La<sub>2</sub>CBr<sub>2</sub> [R-3m, No. 166]
functional: r2SCAN meta-GGA
electron effective mass m*: 0.72 m0